Simulation summary

| formula | space group | system | functional | result |
|---|---|---|---|---|
| Ga₂AlAs₃ | I4̄m2 | +0.75% axial strain in the [100] direction | PET-MAD-S 1.6 (machine-learned potential) | E(ε) − E(0) 0.434 meV atom⁻¹; stress along the uniaxial loading direction (positive for tension) 0.792 GPa |
| HfWO₅ | Pm | -1.5% (100) biaxial strain | PBEsol | E(ε) − E(0) 4.911 meV atom⁻¹; mean in-plane normal stress in the tension-positive convention -3.552 GPa |
| Sc4InN5 | Immm | +2.4% uniaxial strain along [001], other dimensions held | PET-MAD-S 1.6 (machine-learned potential) | E(ε) − E(0) 7.796 meV atom⁻¹; stress along the uniaxial loading direction (positive for tension) 8.752 GPa |
| carbon (C) | Fd3̄m | -2% (001) biaxial strain | PBEsol | E(ε) − E(0) 17.41 meV atom⁻¹; mean in-plane normal stress in the tension-positive convention -25.25 GPa |
| zinc(II) selenide (ZnSe) | - | +1% (111) biaxial strain | Stillinger-Weber (force field) | E(ε) − E(0) 1.604 meV atom⁻¹; mean in-plane normal stress in the tension-positive convention 1.143 GPa |
| alpha-Sn | Fd-3m | +0.75% biaxial strain in the (110) plane | GFN1-xTB (tight binding) | E(ε) − E(0) 1.240 meV atom⁻¹; mean in-plane normal stress in the tension-positive convention 0.705 GPa |
| β-cristobalite SiO2 | I-42d | -4.5% biaxial strain in the (110) plane, other dimensions held | non-SCC DFTB (tight binding) | E(ε) − E(0) 18.73 meV atom⁻¹; mean in-plane normal stress in the tension-positive convention -5.006 GPa |
| cadmium(II) telluride (CdTe) | - | +3% (001) biaxial strain | r²SCAN | E(ε) − E(0) 6.954 meV atom⁻¹; mean in-plane normal stress in the tension-positive convention 1.085 GPa |
| zinc blende carborundum | - | +3% axial strain in the [111] direction | GFN1-xTB (tight binding) | E(ε) − E(0) 12.55 meV atom⁻¹; stress along the uniaxial loading direction (positive for tension) 11.77 GPa |
| indium(III) phosphide (InP) | - | biaxially strained by +1.5% in the (111) plane, cell otherwise fixed | PBEsol | E(ε) − E(0) 5.576 meV atom⁻¹; mean in-plane normal stress in the tension-positive convention 2.267 GPa |
| T2-MgAl₂C₂ | P3̄m1 | uniaxial [112̄0] strain of -3%, laterally clamped | PET-OMat-S (machine-learned potential) | E(ε) − E(0) 11.07 meV atom⁻¹; stress along the uniaxial loading direction (positive for tension) -10.52 GPa |
| ScAlN₂ | P4̄m2 | +2% (001) biaxial strain | PBE | E(ε) − E(0) 5.141 meV atom⁻¹; mean in-plane normal stress in the tension-positive convention 3.187 GPa |